FePt2Zn [P4/mmm], -1.2% biaxial strain in the (001) plane by LDA => ⟨σ∥⟩ (tension positive) -3.191 GPa
LiAs3O8 [C2/m], (001) biaxial strain, ε∥ = +3%, ε⊥ = 0 by r2SCAN => ⟨σ∥⟩ (tension positive) 7.561 GPa